Calculated properties

T2-MgAl2C2 was studied in r²SCAN+rVV10, where its bulk modulus equals 145 GPa. PdPt4Au [P4/mmm, No. 123] was studied in r2SCAN, where its bulk modulus equals 230 GPa. Within rVV10, Mn5In2Al [I4/mmm] is found to have a bulk modulus of 122 GPa. KGaPH [P3m1, No. 156] was studied in PET-MAD-S 1.6 (machine-learned potential), where its bulk modulus equals 41 GPa. Within r2SCAN, Er2FeNiC2 [P42/mmc, No. 131] is found to have a bulk modulus of 139 GPa. TaCu3 [P63/mmc, No. 194] was studied in PET-OMat-S (machine-learned potential), where its bulk modulus equals 160 GPa. Within HSE06, Sc3PTe2 [I4/mmm] is found to have a bulk modulus of 65 GPa. Within r2SCAN, MgPdSi [P21/c, No. 14] is found to have a bulk modulus of 102 GPa. SrPdPt2O6 [Cmmm, No. 65] was studied in MACE-MPA-0 (machine-learned potential), where its bulk modulus equals 150 GPa. Within r²SCAN+rVV10, Rb4Hf2(O2)F10 [Pnnm, No. 58] is found to have a bulk modulus of 46 GPa. PdInSb [P42/mmc, No. 131] was studied in r2SCAN, where its bulk modulus equals 89 GPa. ScAlCr2S6 [R3, No. 146] was studied in r2SCAN, where its bulk modulus equals 98 GPa. Within r2SCAN, Ca2PdCu3P4 [P-4m2, No. 115] is found to have a bulk modulus of 104 GPa. CsIrTe2 [P63/mmc, No. 194] was studied in HSE06, where its bulk modulus equals 49 GPa. Ta3Ru3Pt2 [Pmmm, No. 47] was studied in r2SCAN, where its bulk modulus equals 278 GPa. Within r²SCAN+U, Li2CoO2 [Ibca, No. 73] is found to have a bulk modulus of 92 GPa. Within r2SCAN, thiospinel MgCr2S4 is found to have a bulk modulus of 88 GPa. Ti4PbC2Se [P-6m2, No. 187] was studied in PET-OMat-S (machine-learned potential), where its bulk modulus equals 133 GPa. Within r²SCAN+U, BiNiSbO6 [P42nm, No. 102] is found to have a bulk modulus of 174 GPa. Within r2SCAN, NiRh2Pt [I-4m2, No. 119] is found to have a bulk modulus of 252 GPa. Within r2SCAN, Sc3ZrO6 [P21/m, No. 11] is found to have a bulk modulus of 200 GPa. TiMoPd6 [Pmm2, No. 25] was studied in r2SCAN, where its bulk modulus equals 210 GPa. CdSiF6 [R-3] was studied in WC, where its bulk modulus equals 25 GPa. Within r2SCAN, Sc2NS [P63/mmc, No. 194] is found to have a bulk modulus of 149 GPa.